First-principles data

BeTe (F-43m); PBEsol, with HSE06's band energies; percentage of hole resistivity due to acoustic phonon scattering (rounded to the nearest 5%) 35 %; momentum relaxation time τm for holes 160 fs; μh (best axis, full matrix elements) 780 cm²/(V s); magnitude of the Seebeck coefficient at a hole concentration of 10¹⁸ cm⁻³ in that model 370 uV/K; density of states effective mass m*d of holes from HSE06 bands 0.60 m0; product of the hole mobility and the 3/2 power of the relative DOS effective mass 360 cm²/(V s)